Calculated properties

ordered InSb0.75P0.25 [Cm, no. 8] | GGA-PBEsol | lowest optical phonon at the zone centre (negative if imaginary): 26.80 cm⁻¹
Mn6AlGaN2 [Fm-3m] | HSE (remark: doubtful) | lowest optical phonon at the zone centre (negative if imaginary): 94.80 cm⁻¹
stibnite Sb2S3 | r²SCAN+D3(BJ) | lowest optical phonon at the zone centre (negative if imaginary): 23.78 cm⁻¹
ordered Si1.5Ge0.5C [I-4m2, no. 119] | PET-MAD-S 1.6 (machine-learned potential) | lowest optical phonon at the zone centre (negative if imaginary): 162.3 cm⁻¹